{"formula": "wurtzite InP", "sg": "P63mc", "xc": "PBEsol", "incompressibility [GPa]": 66, "experiment": "InP (F-43m): bulk modulus = 72.5 GPa"}